Calculated properties

We ran the RPA on the rivals' mixture (on r2SCAN's orbitals) on ScAl2N3 (space group No. 36) and found that its E_RPA(compound) − E_RPA(competing phases) is 141 meV/atom.